Simulation summary

| Compound | Space group | Case | Functional | Sommerfeld coefficient [mJ/(mol K²)] |
|---|---|---|---|---|
| tetragonal Ir3Co | I4/mmm, #139 | - | PBEsol+DMFT | 15.724 |
| NbFe2Ni | P4/mmm | at 2.5 GPa | PBEsol+DMFT | 35.352 |
| monoclinic OsMnSi2 | P2_1, #4 | at 12 GPa | PBEsol+DMFT | 10.576 |
| SrNiAuAg | R3m | - | PBEsol+DMFT | 7.100 |
| monoclinic Sn2Cu3NiCo2 | Pm, #6 | +1% uniaxial strain along [001] | PBEsol+DMFT | 29.840 |
| NiNbO4 | C2/m | (100) surface, 11.4 Å film | PBEsol+DMFT | 20.358 |
| Mo4W2Si3 | C2 | - | PBEsol+DMFT | 9.072 |
| tetragonal PdTi5 | P4/mmm, #123 | - | PBEsol+DMFT | 21.876 |